Calculated properties

## tetragonal samarium vanadate (SmVO4) (space group I4_1/amd, No. 141)
r2SCAN results
vibrational entropy (50 K): 7.8 J/(mol K)
vibrational entropy (100 K): 31.2 J/(mol K)
vibrational entropy (200 K): 81.0 J/(mol K)
vibrational entropy (298 K): 121.8 J/(mol K)
vibrational entropy (600 K): 209.4 J/(mol K)
vibrational entropy (1000 K): 281.4 J/(mol K)

## tau-Al3Co20B6
r2SCAN results
vibrational entropy (50 K): 23 J/(mol K)
vibrational entropy (100 K): 136 J/(mol K)
vibrational entropy (200 K): 409 J/(mol K)
vibrational entropy (298 K): 632 J/(mol K)
vibrational entropy (600 K): 1090 J/(mol K)
vibrational entropy (1000 K): 1450 J/(mol K)

## Rh-Ni compound Rh2Ni3, (001) thin film, around 13 Å thick, {110} surface in the parent cubic setting, substitutional Pt on the outermost Ni sites
PBEsol+DMFT results
electronic heat capacity coefficient γ: 34.980 mJ/(mol K²)

## Co-Ni-Pd compound CoNiPd2 (space group P-1, No. 2)
r2SCAN results
energy above hull: 49 meV/atom
cohesive energy: 4.37 eV/atom
states at Fermi level: 0.82 per eV per atom
unenhanced Sommerfeld coefficient: 7.72 mJ/(mol K²)
density: 10.48 g/cm³

## Ba-Pt-Cu-Al compound BaPtCuAl (space group R3m, No. 160)
r2SCAN results
energy above hull: 26 meV/atom
cohesive energy: 4.46 eV/atom
states at Fermi level: 0.59 per eV per atom
unenhanced Sommerfeld coefficient: 5.56 mJ/(mol K²)
density: 7.48 g/cm³
formation energy with spin-orbit coupling: -0.652 eV/atom

## Hf-Ru-Pt compound Hf2RuPt (space group Cmcm, No. 63)
r2SCAN results
energy above hull: 52 meV/atom
cohesive energy: 7.17 eV/atom
states at Fermi level: 0.28 per eV per atom
unenhanced Sommerfeld coefficient: 2.64 mJ/(mol K²)
density: 15.16 g/cm³
formation energy with spin-orbit coupling: -0.995 eV/atom

## lead nickel sulfide (Pb15NiS32) (space group I4, No. 79)
r2SCAN, harmonic results
ratio of the lowest phonon gap's upper edge to its lower (1 if there is no gap) by r2SCAN: 1.16
zero-point energy by r2SCAN: 30.1 meV per atom
vibrational entropy at 298 K by r2SCAN: 1915 J/(mol K)

## Mg-Zr-Ru-Rh compound MgZrRuRh (space group P4mm, No. 99)
r2SCAN results
energy above hull: 51 meV/atom
cohesive energy: 5.38 eV/atom
states at Fermi level: 0.43 per eV per atom
unenhanced Sommerfeld coefficient: 4.08 mJ/(mol K²)
density: 8.20 g/cm³

## LaYTe2 (space group R-3m)
r2SCAN+rVV10 results
energy above hull: 11 meV/atom
cohesive energy: 5.09 eV/atom
states at Fermi level: 0.60 per eV per atom
unenhanced Sommerfeld coefficient: 5.68 mJ/(mol K²)
density: 6.42 g/cm³
formation energy with spin-orbit coupling: -1.691 eV/atom

## zirconium cobalt boride (ZrCo4B4) (space group P4_2/n, No. 86)
r2SCAN results
energy above hull: 31 meV/atom
cohesive energy: 5.94 eV/atom
states at Fermi level: 0.22 per eV per atom
unenhanced Sommerfeld coefficient: 4.68 mJ/(mol K²)
density: 7.41 g/cm³

## CoPd (space group Pmma)
PBEsol+DMFT results
electronic heat capacity coefficient γ: 80.62 mJ/(mol K²)

## C10H10MnN8O6 (space group P-1, No. 2)
r2SCAN+rVV10 results
vibrational entropy (50 K): 42 J/(mol K)
vibrational entropy (100 K): 116 J/(mol K)
vibrational entropy (200 K): 256 J/(mol K)
vibrational entropy (298 K): 382 J/(mol K)
vibrational entropy (600 K): 710 J/(mol K)
vibrational entropy (1000 K): 1040 J/(mol K)

## Sc-Rh-Pt-Zn compound ScRhPtZn (space group F-43m, No. 216)
PBEsol+DMFT results
electronic heat capacity coefficient γ: 4.992 mJ/(mol K²)

## PdB (space group I41/amd)
PBEsol+DMFT results
electronic heat capacity coefficient γ: 1.314 mJ/(mol K²)

## chalcopyrite LiInTe2 (space group I-42d)
a learned potential, harmonic, at constant volume, without any electrons' part, on a structure that the potential relaxed and DFT didn't results
harmonic heat capacity at 298 K by a learned potential: 93.2 J/(mol K)

## CsFeI3 (space group C2/c)
r2SCAN+U+rVV10 results
vibrational entropy (50 K): 69.0 J/(mol K)
vibrational entropy (100 K): 138.0 J/(mol K)
vibrational entropy (200 K): 218.5 J/(mol K)
vibrational entropy (298 K): 267.5 J/(mol K)
vibrational entropy (600 K): 354.0 J/(mol K)
vibrational entropy (1000 K): 417.5 J/(mol K)